Simulation summary

Within r²SCAN+rVV10, Ca₆Se₅ (space group C2/m, monoclinic) (calculated at 300 K) is found to have a single-grain lattice thermal conductivity κl (a axis, 100 nm grain) of 4.4 W/(m·K), a κL along b in a single 100 nm grain of 4.0 W/(m·K) and a κL ∥ c (within one 100 nm grain) of 4.4 W/(m·K).

Within DFT (r2SCAN), ZrTiSbP (space group P-3m1) is found to have an unscreened Drude plasma frequency ħω_p of 2.36 eV, an unscreened plasma energy (minimum over polarisation directions) of 2.11 eV, a lowest bulk plasmon energy of 18.20 eV, a solar absorptance of an opaque sample of 47 %, a daylight transmittance of a 10 nm film of 27 % and a width of the photon-energy range with hyperbolic dispersion of 0.00 eV.

Mn migration by the interstitial mechanism in AlN (wurtzite, charge +2, unpaired electrons: 5) was studied in hybrid DFT (HSE06) (remark: r2SCAN's value in the smaller cell, where this and the later corrections are taken, differs from the larger cell's by 0.20 eV; this method missed its lab check), where its migration energy within the (0 0 1) plane equals 1.27 eV.

Within DFT (r2SCAN), AgAlS₂ (space group P3m1, trigonal) is found to have a density of states effective mass for electrons of 0.31 m_e, an effective DOS Nc (T = 300 K) of 4.3e+18 cm^-3, an energy distance from the lowest conduction band to the next of 2.92 eV, an effective mass of a hole (m*h) of 0.93 m_e, a density of states effective mass of holes of 3.7 m_e and a NV (300 K) of 1.8e+20 cm^-3.